DFT results

Formula, Space group, Functional, Result
In4AuPt, P4/mmm, r2SCAN, resistivity times mean free path along worst axis 11.9 ×10⁻¹⁶ Ω m²
ytterbium tetraboride, P4/mbm, r2SCAN, resistivity times mean free path along worst axis 40.2 ×10⁻¹⁶ Ω m²
Yb8Si11, Imm2, r2SCAN, resistivity times mean free path along worst axis 79.5 ×10⁻¹⁶ Ω m²
Ru2Sc3Y, P4/mmm, r2SCAN, resistivity times mean free path along worst axis 17.9 ×10⁻¹⁶ Ω m²; spin polarisation of current 4 %
GaIn4Y5, P4/mmm, r2SCAN, resistivity times mean free path along worst axis 39.1 ×10⁻¹⁶ Ω m²
InAuMg4, Pmmm, r2SCAN, resistivity times mean free path along worst axis 14.7 ×10⁻¹⁶ Ω m²
FeCr8, I4/mmm, r2SCAN, resistivity times mean free path along worst axis 108 ×10⁻¹⁶ Ω m²
In3PtZr12, P4/mmm, r2SCAN, resistivity times mean free path along worst axis 25.9 ×10⁻¹⁶ Ω m²
SnAg3Mg, Cmcm, r2SCAN, resistivity times mean free path along worst axis 15.7 ×10⁻¹⁶ Ω m²
ThY2Si4, Immm, r2SCAN, resistivity times mean free path along worst axis 31.8 ×10⁻¹⁶ Ω m²
Sc3CoNi2, Cmmm, r2SCAN, resistivity times mean free path along worst axis 11.6 ×10⁻¹⁶ Ω m²; spin polarisation of current 48 %
GaPt9Y3B2, P-3m1, r2SCAN, resistivity times mean free path along worst axis 61.3 ×10⁻¹⁶ Ω m²
Ni12Pt3Cu, P4/mmm, r2SCAN, resistivity times mean free path along worst axis 11.6 ×10⁻¹⁶ Ω m²; spin polarisation of current 47 %
Ga2Nb3TaC2, P3m1, r2SCAN, resistivity times mean free path along worst axis 29.8 ×10⁻¹⁶ Ω m²
ZnAg2Mg3Y3, P-62m, r2SCAN, resistivity times mean free path along worst axis 30.2 ×10⁻¹⁶ Ω m²
ZnAg2Sr4, R-3m, r2SCAN, resistivity times mean free path along worst axis 21.3 ×10⁻¹⁶ Ω m²
Rh3Ga, Imm2, r2SCAN, resistivity times mean free path along worst axis 11.5 ×10⁻¹⁶ Ω m²
ZnPd3Ti, C2/c, r2SCAN, resistivity times mean free path along worst axis 25.4 ×10⁻¹⁶ Ω m²
ScY3Sr3S8, R-3m, r2SCAN, resistivity times mean free path along worst axis 31.4 ×10⁻¹⁶ Ω m²
Sc8C3NS4, R-3m, r2SCAN, resistivity times mean free path along worst axis 35.1 ×10⁻¹⁶ Ω m²
IrNiCo, C2/m, r2SCAN, resistivity times mean free path along worst axis 10.8 ×10⁻¹⁶ Ω m²; spin polarisation of current 29 %
V3W3Mo, P-1, r2SCAN, resistivity times mean free path along worst axis 12.4 ×10⁻¹⁶ Ω m²
In2ScLa3, Cmmm, r2SCAN, resistivity times mean free path along worst axis 27.6 ×10⁻¹⁶ Ω m²
Zn4PdLa, Pmma, r2SCAN, resistivity times mean free path along worst axis 18.3 ×10⁻¹⁶ Ω m²
InAu4Ti, Pmmm, r2SCAN, resistivity times mean free path along worst axis 31.9 ×10⁻¹⁶ Ω m²; spin polarisation of current -32 %
Zr2ScN2, Immm, r2SCAN, resistivity times mean free path along worst axis 13.5 ×10⁻¹⁶ Ω m²
La8PSe4S3, R-3m, r²SCAN+rVV10, resistivity times mean free path along worst axis 29.9 ×10⁻¹⁶ Ω m²
Ti3Mo2Pt, Cmmm, r2SCAN, resistivity times mean free path along worst axis 12.9 ×10⁻¹⁶ Ω m²
Al11RhMg17, Cm, r2SCAN, resistivity times mean free path along worst axis 24.0 ×10⁻¹⁶ Ω m²
Nb3Rh2Pt3, Pmmm, r2SCAN, resistivity times mean free path along worst axis 16.2 ×10⁻¹⁶ Ω m²
ZnZr4Si, P4/mcc, r2SCAN, resistivity times mean free path along worst axis 17.2 ×10⁻¹⁶ Ω m²
Ni2Mg3Si4, C2/m, r2SCAN, resistivity times mean free path along worst axis 24.9 ×10⁻¹⁶ Ω m²